PbTi$_3$O$_7$ [P2$_1$/m, No. 11] / r2SCAN meta-GGA / isochoric specific heat at 298 K 0.455 J/(g K)
RbNa$_7$Co$_2$O$_6$ [C2/m, No. 12] / r2SCAN+U / isochoric specific heat at 298 K 0.750 J/(g K)
La$_2$PdO$_4$ [P4/ncc, No. 130] / r2SCAN meta-GGA / isochoric specific heat at 298 K 0.327 J/(g K)
Mg14NiMnO16 [P4/mmm] / r2SCAN+U / isochoric specific heat at 298 K 0.841 J/(g K)
SrYAgTe$_2$Se [Cmcm, No. 63] / r2SCAN+rVV10 / isochoric specific heat at 298 K 0.236 J/(g K)
LaNbO4 [I41/a] / r2SCAN meta-GGA / isochoric specific heat at 298 K 0.395 J/(g K)
Tl$_2$C$_2$O$_4$ [P2$_1$/c, No. 14] / r2SCAN+rVV10 / isochoric specific heat at 298 K 0.274 J/(g K)
Na$_2$ZnGeO$_4$ [Pc, No. 7] / r2SCAN meta-GGA / isochoric specific heat at 298 K 0.631 J/(g K)
β-Fe$_2$Mo$_3$O$_{12}$ / r2SCAN+U / isochoric specific heat at 298 K 0.531 J/(g K)
Sc$_2$TeO$_6$ [P321, No. 150] / r2SCAN meta-GGA / isochoric specific heat at 298 K 0.522 J/(g K)
SrWN$_3$ [P1, No. 1] / r2SCAN meta-GGA / isochoric specific heat at 298 K 0.295 J/(g K)
In3GaN4 [Cm] / r2SCAN meta-GGA / isochoric specific heat at 298 K 0.324 J/(g K)
Na$_3$Li$_3$Cr$_2$F$_{12}$ garnet / r2SCAN+U / isochoric specific heat at 298 K 0.962 J/(g K)
Mg$_2$V$_2$O$_7$ [C2/m, No. 12] / r2SCAN meta-GGA / isochoric specific heat at 298 K 0.759 J/(g K)
BaIn2O4 [P21/m] / r2SCAN meta-GGA / isochoric specific heat at 298 K 0.338 J/(g K)
Cs$_3$PO$_4$ [Pnma, No. 62] / r2SCAN meta-GGA / isochoric specific heat at 298 K 0.316 J/(g K)